Task: estimate the r²SCAN+rVV10 result for the (110) surface of Mg4MnTe4Se (space group I-4) (ending in half a plane of Mn over Te).
Answer: position of filled surface states above the valence band edge 1.50 eV and direction-averaged surface stress (tensile positive) 0.1 N/m

Q: What does r2SCAN give for triclinic Bi₃W₂SbO₁₂ (space group No. 1)?
A: The 24 component of the elastic stiffness tensor in Voigt notation is -5.4 GPa, the 25 component of the elastic stiffness tensor in Voigt notation is 1.8 GPa, the 26 component of the elastic stiffness tensor in Voigt notation is -1.8 GPa, the 34 component of the elastic stiffness tensor in Voigt notation is 10.6 GPa, the 35 component of the elastic stiffness tensor in Voigt notation is 4.3 GPa and the 36 component of the elastic stiffness tensor in Voigt notation is 1.5 GPa.

Task: estimate the a dielectric-dependent hybrid + SOC result for a β-Al₁.₂₅In₀.₂₅Ga₀.₅O₃/β-AlGaO₃ heterostructure, (001) orientation, at the in-plane lattice constant of β-Al₁.₂₅In₀.₂₅Ga₀.₅O₃.
Answer: barrier height for electrons going from β-Al₁.₂₅In₀.₂₅Ga₀.₅O₃ to β-AlGaO₃ 0.267 eV, theoretical band gap E_g of β-Al₁.₂₅In₀.₂₅Ga₀.₅O₃ 5.997 eV and theoretical band gap E_g of β-AlGaO₃ 6.187 eV

Task: estimate the r²SCAN+rVV10 result for orthorhombic NdUBr₆ (space group No. 38).
Answer: ΔH_f -2.0 eV/atom

Q: What does r²SCAN+U give for VP2O7 (space group P21) (at 600 K)?
A: The κ_ph is 1.9 W/m·K, the κ_L (isotopically pure) is 1.9 W/m·K, the lattice contribution to the thermal conductivity with 100 nm grains is 1.8 W/m·K, the thermal diffusivity of the lattice is 0.69 mm²/s, the volumetric specific heat at constant volume is 2.80 MJ/(m³ K) and the heat-capacity-weighted anharmonic linewidth-to-frequency ratio in percent is 4.0.

Q: What does r2SCAN give for monoclinic BaCaPdO₃ (space group No. 12)?
A: The electron effective mass m* is 0.51 m_e.

Task: estimate the HSE06 result for rhombohedral NdPaC₂ (space group No. 166) (remark: 4f levels left out).
Answer: theoretical minimum direct band gap 0.10 eV

Task: estimate the r2SCAN result for ScPtP (space group P-6m2).
Answer: real relative permittivity (n² − k²) at 633 nm 4.2 and imaginary part of the dielectric function at 633 nm 12

Q: What does r²SCAN+rVV10 give for cubic Rb₂NaScAt₆ (space group No. 225)?
A: The ΔH_f is -1.3 eV/atom.

Q: What does r2SCAN give for Y3IrO7 (space group P21/m)?
A: The percent a-axis strain at 1% volumetric strain is 0.24, the percentage b-axis strain at 1% volumetric strain is 0.31 and the percent change in lattice parameter c per 1% change in volume is 0.32.

Q: What does PBEsol give for hexagonal Sc₂Mn₃Co (space group No. 194)?
A: The ΔH_f is -0.2 eV/atom.

Q: What does r²SCAN with HSE06 band edges give for cubic Ga₈SbAs₇ (space group No. 216)?
A: The p-type pinning energy E_pin(p) − E_VBM is -0.77 eV and the n-type Fermi-level limit below the conduction band edge is -0.55 eV.